DFT results

According to r²SCAN, Li$_8$O(O$_2$)$_3$ in P-6m2, #187 has a magnetic moment of 0.00 μB per formula unit.

According to GGA-PBE, Hf$_6$Zr$_3$Mo$_4$Ni in P6$_3$/mmc, #194 has a net moment per formula unit of 0.00 μB.

At the r²SCAN+rVV10 level, CuIn3Sb2Te2 in Cm shows a magnetic moment per formula unit of 0.00 μB.

According to r²SCAN, Rb2Au5In3 in C2/m has a total spin moment per formula unit of 0.00 μB.

According to HSE12, RuNb$_2$Cr$_2$N$_5$ in Imm2, #44 (remark: another spin order may be lower) has a net magnetic moment of 4.38 μB per formula unit.

At the r²SCAN level, ScGeO$_2$(BO$_3$) in P-1, #2 shows a net moment per formula unit of 0.00 μB.

At the r²SCAN level, Cu$_9$Al in Pbcm, #57 shows a total spin moment of 0.00 μB per formula unit.

According to LDA, Fe$_3$Pt$_2$Ni in P3m1, #156 (remark: another spin order may be lower) has a total magnetic moment of 9.48 μB per formula unit.

According to r²SCAN, MgZr$_{12}$CdC$_6$Te$_4$ in P-6, #174 has a total magnetic moment of 0.00 μB/formula unit.

At the r²SCAN+rVV10 level, Rh$_4$Ge$_3$Sb$_6$Se$_3$ in R-3, #148 shows a total magnetic moment of 0.00 μB/formula unit.

According to r²SCAN, Pt3Pb2Te2 in Pmmn has a total spin moment per formula unit of 0.00 μB.

According to r²SCAN, Be$_4$ZrN$_4$ in P4/nbm, #125 has a magnetic moment per formula unit of 0.00 μB.

At the r²SCAN level, Ti$_8$SnSi$_7$ in P-1, #2 shows a magnetic moment of 0.00 μB/formula unit.

At the r²SCAN level, CoAg in R-3m, #166 (remark: another spin order may be lower) shows a net moment of 1.87 μB/formula unit.

According to r²SCAN, Li2MoTe3 in C2/m has a net magnetic moment of 0.00 μB per formula unit.

At the r²SCAN+rVV10 level, Rb$_3$Ag$_3$As$_2$ in R-3m, #166 shows a net moment per formula unit of 0.00 μB.

According to r²SCAN+U, MgHgCoWO6 in P1 (remark: the magnetic order is undecided) has a total magnetic moment per formula unit of 2.0 μB.

According to r²SCAN+rVV10, sodium ditellurite (Na$_2$Te$_2$O$_5$) in C2/c, #15 has a net magnetic moment of 0.00 μB per formula unit.

At the GGA-PBE level, Sc2CoHfGe3 in Pnma shows a magnetic moment per formula unit of 0.00 μB.

According to BLYP, Cs$_2$NiAuF$_6$ in Fm-3m, #225 (remark: another spin order may be lower) has a magnetic moment of 1.00 μB per formula unit.

According to r²SCAN+U, Sr2YMnO5 in Cmcm (remark: the magnetic order is undecided) has a net magnetic moment of 4.00 μB per formula unit.

At the r²SCAN level, Ba4YIr3O12 in C2/m shows a total magnetic moment of 0.00 μB/formula unit.

According to B3LYP, TiBeCd7Si7As12P4 in P1 has a magnetic moment of 0.00 μB per formula unit.

According to r²SCAN+SOC, NbCo$_2$Ga in Fm-3m, #225 has a magnetic moment of 2.00 μB per formula unit.